First-principles data

We ran r²SCAN on BaZn3Ga4 (space group P4/mmm) and found that its shortest Zn–Zn distance is 2.58 Å, its shortest Zn–Ga bond length is 2.62 Å and its shortest Ba–Zn bond length is 3.40 Å.
When YbHF₁₀B₂ (space group P2₁/m) is calculated with r²SCAN, the shortest H–F bond length is 0.96 Å, the shortest B–F bond length is 1.35 Å and the shortest Yb–F bond length is 2.12 Å.
When SnAlPd₄ (space group Pnma) is calculated with r²SCAN, the shortest Pd–Al bond length is 2.49 Å and the shortest Pd–Sn bond length is 2.62 Å.
When NiK₂As₂ (space group Cmcm) is calculated with r2SCAN+rVV10, the shortest Ni–As bond length is 2.34 Å, the shortest K–Ni bond length is 3.19 Å and the shortest K–As bond length is 3.34 Å.
When InNpCl5 (space group C2/c) is calculated with r2SCAN+rVV10, the shortest Np–Cl bond length is 2.54 Å and the shortest In–Cl bond length is 3.15 Å.
We ran r²SCAN on ScMg3Ag (space group C2/m) and found that its shortest Mg–Ag bond length is 2.75 Å and its shortest Sc–Ag bond length is 3.00 Å.
We ran r2SCAN+rVV10 on Mn₂Na₃Te₄ (space group C2/c) and found that its shortest Mn–Te bond length is 2.67 Å and its shortest Na–Te bond length is 3.13 Å.
We ran r²SCAN on NaSeF5 (space group Pnma) and found that its shortest Se–F bond length is 1.74 Å and its shortest Na–F bond length is 2.27 Å.
When Ba₂Rb₂CsBr₇ (space group Imm2) is calculated with r2SCAN+rVV10, the shortest Ba–Br bond length is 3.12 Å, the shortest Rb–Br bond length is 3.27 Å and the shortest Cs–Br bond length is 3.70 Å.
When Ta₅BaO₈ (space group P4/m) is calculated with r²SCAN, the shortest Ta–O bond length is 2.06 Å and the shortest Ba–O bond length is 2.88 Å.
When SrZnO₂ (strontium zinc oxide) (space group P3₁21) is calculated with r²SCAN, the shortest Zn–O bond length is 1.91 Å and the shortest Sr–O bond length is 2.47 Å.
When RhPt₂S₆ (space group C2/m) is calculated with r2SCAN+rVV10, the shortest Rh–S bond length is 2.36 Å and the shortest Pt–S bond length is 2.37 Å.
We ran r2SCAN+rVV10 on YBi2Cu2O4S2 (space group I4/mmm) and found that its shortest Bi–O bond length is 2.22 Å, its shortest Cu–S bond length is 2.34 Å and its shortest Y–O bond length is 2.36 Å.
We ran r2SCAN+rVV10 on Mg(NH3)2Cl2 (space group C2/m) and found that its shortest N–H bond length is 1.02 Å, its shortest Mg–N bond length is 2.14 Å and its shortest H–Cl bond length is 2.48 Å.
When RhAgNa₂Br₆ (space group R3) is calculated with r2SCAN+rVV10, the shortest Rh–Br bond length is 2.51 Å, the shortest Ag–Br bond length is 2.77 Å and the shortest Na–Br bond length is 2.87 Å.
We ran r²SCAN on AlV₃ (space group P4/mmm) and found that its shortest V–V distance is 2.57 Å and its shortest V–Al bond length is 2.71 Å.
When Fe₂K₆O₅ (space group Cm) is calculated with r2SCAN+U, the shortest Fe–O bond length is 1.85 Å and the shortest K–O bond length is 2.57 Å.
We ran r2SCAN+rVV10 on Sc₆BiTe₅ (space group C2/m) and found that its shortest Sc–Te bond length is 2.92 Å and its shortest Bi–Sc bond length is 2.95 Å.
We ran r2SCAN+rVV10 on LiPdPaS3 (space group Cmcm) and found that its shortest Pd–S bond length is 2.38 Å, its shortest Li–S bond length is 2.66 Å and its shortest Pa–S bond length is 2.68 Å.
We ran r2SCAN+rVV10 on TlCsI₂ (space group P4/mmm) and found that its shortest Tl–I bond length is 3.69 Å and its shortest Cs–I bond length is 3.86 Å.
We ran r²SCAN on Ta₃HfSi₂ (space group Fmm2) and found that its shortest Si–Si distance is 2.54 Å, its shortest Ta–Si bond length is 2.65 Å and its shortest Hf–Si bond length is 2.69 Å.
When sodalite-type zinc oxide is calculated with r²SCAN, the shortest Zn–O bond length is 1.97 Å.
We ran r²SCAN on ZrMn₂Li₃Se₆ (space group C2/m) and found that its shortest Mn–Se bond length is 2.65 Å, its shortest Zr–Se bond length is 2.68 Å and its shortest Li–Se bond length is 2.73 Å.
We ran r2SCAN+U+rVV10 on V2Te2O7F2 (space group P-1) and found that its shortest V–O bond length is 1.61 Å, its shortest Te–O bond length is 1.88 Å and its shortest V–F bond length is 1.94 Å.
When NbNdNaKO₅ (space group P4/nmm) is calculated with r²SCAN, the shortest Nb–O bond length is 1.84 Å, the shortest Na–O bond length is 2.26 Å, the shortest Nd–O bond length is 2.48 Å and the shortest K–O bond length is 2.88 Å.
We ran r²SCAN on PaRhKS₃ (space group Cmcm) and found that its shortest Rh–S bond length is 2.33 Å, its shortest Pa–S bond length is 2.72 Å and its shortest K–S bond length is 3.21 Å.
We ran r²SCAN on AgFe₄Ta (space group F-43m) and found that its shortest Fe–Fe distance is 2.40 Å, its shortest Ta–Fe bond length is 2.84 Å and its shortest Fe–Ag bond length is 2.85 Å.
When Fe2GaO4 (space group C2/c) is calculated with r2SCAN+U, the shortest Ga–O bond length is 1.86 Å and the shortest Fe–O bond length is 2.03 Å.
When AgRb₅PoO₂ (space group P4/mmm) is calculated with r2SCAN+rVV10, the shortest Ag–O bond length is 2.01 Å, the shortest Rb–O bond length is 2.78 Å and the shortest Rb–Po bond length is 3.79 Å.
We ran r2SCAN+U on Np₃AcTl₄O₁₂ (space group C2/m) and found that its shortest Np–O bond length is 1.94 Å, its shortest Ac–O bond length is 2.43 Å and its shortest Tl–O bond length is 3.08 Å.
When Ga₃PtBa₃ (space group C2/m) is calculated with r²SCAN, the shortest Pt–Ga bond length is 2.56 Å, the shortest Ga–Ga distance is 2.78 Å and the shortest Ba–Ga bond length is 3.34 Å.
When Bi2OS2 (space group C2/m) is calculated with r2SCAN+rVV10, the shortest Bi–O bond length is 2.14 Å and the shortest Bi–S bond length is 2.54 Å.